compound & space group & case & functional & remark & result \\
\hline
HfMnCo4 & F-43m & (211) surface & r²SCAN & - & surface energy σ 2.58 J m-2 \\
Ga7BN8 & Cm, no. 8 & nitrogen vacancy, Wyckoff site 4b, x = 0.08, y = 0.28, z = 0.53, growth conditions minimizing the defect formation energy & r2SCAN with HSE06 band edges & further charges may be stable & formation energy E_f of the defect with charge +2 for a Fermi level at the top of the valence band -1.48 eV; formation energy E_f of the defect with charge +1 for a Fermi level at the top of the valence band -1.21 eV; formation energy E_f of the defect with charge -1 for a Fermi level at the top of the valence band 5.47 eV \\
Fe4AlSi3 & Im-3m & - & r²SCAN & - & bulk modulus K 263 GPa \\
Nb3Ti on amorphous HfSiO4 & - & - & r2SCAN with HSE06 band edges & a learned potential made the glass; doubtful & EF − Ev at the interface 4.80 eV \\